Computed values

Crystal	Symmetry	System	Theory	Remark	Result
Sr4N2BrI	R-3m, No. 166	-	HISS	-	computed smallest direct gap 3.325 eV
HgCdSeTe	P-4m2, No. 115	Pmm2 ordering, 33% unlike pairs	DFT (r2SCAN)	-	lattice constant a 4.522 Å; lattice constant c 12.61 Å; density 6.689 g/cm³; mean distance to the nearest neighbour 2.738 Å
Gd2TeS2	P-3m1	at 600 K	r²SCAN+rVV10	-	lattice thermal conductivity 1.8 W/(m K); isotopically pure lattice thermal conductivity 1.8 W/(m K); lattice thermal conductivity in 100 nm grains 1.4 W/(m K); lattice thermal diffusivity 1.2 mm²/s; isochoric heat capacity 1.52 MJ/(m³ K); heat capacity weighted anharmonic linewidth percent of frequency 3.3
high-barium disilicate	-	conduction electrons	HSE06 with spin–orbit coupling	-	Seebeck coefficient at 900 K (doping 1e+18 per cm³) -539 μV/K; Seebeck coefficient at 900 K (doping 1e+19 per cm³) -342 μV/K; Seebeck coefficient at 900 K (doping 1e+20 per cm³) -157 μV/K
ordered Zr1.5Ti0.5Cu	P4mm, No. 99	-	DFT (r2SCAN)	-	interband ε2 (3 eV) 11; interband ε2 (5 eV) 9.0
TiMn2Ga4	I4/mmm, No. 139	-	DFT (r2SCAN)	-	electrons per atom (filled shells, Ti 3d) 3.0; band centre from the Fermi level (filled shells, Ti 3d) -1.43 eV; electrons per atom (filled shells, Mn 3d) 5.8; band centre from the Fermi level (filled shells, Mn 3d) -2.50 eV; electrons per atom (filled shells, Ga 4s) 1.1; band centre from the Fermi level (filled shells, Ga 4s) -7.41 eV
fergusonite LuNbO4	C2/c	-	DFT (r2SCAN)	-	vibrational free energy (50 K) 68 meV/atom; vibrational free energy (100 K) 66 meV/atom; vibrational free energy (200 K) 56 meV/atom; vibrational free energy (298 K) 40 meV/atom; vibrational free energy (600 K) -48 meV/atom; vibrational free energy (1000 K) -219 meV/atom
CuAgAuZn	I-4m2, No. 119	-	DFT (r2SCAN)	metallic, and in good metals electrons carry most of the heat	bulk over shear modulus 5.10; longitudinal sound speed 3.71 km/s; transverse sound speed 1.46 km/s; mean sound speed 1.66 km/s; Debye temperature 200 K; minimum lattice thermal conductivity 0.61 W/(m K)
InP3 in contact with Ga2AsSb(001)	-	-	r²SCAN with HSE06 band edges	this method failed its lab check	electron barrier 0.26 eV; hole barrier 0.15 eV
Pd2Pt8Zn	C2/m, No. 12	-	DFT (r2SCAN)	-	unscreened plasma energy of free electrons 3.73 eV; least unscreened plasma energy over polarisations 3.33 eV; plasmonic quality −ε1/ε2 at 633 nm 0.83; sunlight absorbed by an opaque piece 24 %; daylight through a 10 nm film 17 %; width of hyperbolic range 0.00 eV
Nb3Ru	Fm-3m, No. 225	-	DFT-PBEsol	-	density of states within about 0.2 eV of the Fermi level 0.547 states/eV per atom; mean Fermi velocity 5.514 10⁵ m/s; shear modulus (Hill average) 95.75 GPa; Young's modulus (Hill average) 251.6 GPa; elastic constant C11 398.5 GPa; elastic constant C12 138.6 GPa
Sc2AsTe	R3m, No. 160	-	DFT (r2SCAN)	-	absorption of a small sphere in water (400 to 700 nm) 12 μm²/μm³; absorption of a small sphere in water (700 to 1350 nm) 4.9 μm²/μm³
CsSrAsBr6	P312, No. 149	-	r²SCAN+rVV10	-	mean electron mass 1.80 m_e
Rb3Mn2Br7	I4/mmm	(100) surface, 7.9 Å film	HISS	not the ground state	largest spin moment on one atom 4.703 μB
HfRh6SiP3	P-6	-	DFT-PBEsol	-	energy of formation -0.9 eV/atom
HfIrAuZn	I-4m2	-	DFT (r2SCAN)	-	mean Bader basin volume (Hf) 12.3 Å³; mean Bader basin volume (Ir) 20.8 Å³; mean Bader basin volume (Au) 19.5 Å³; mean Bader basin volume (Zn) 12.1 Å³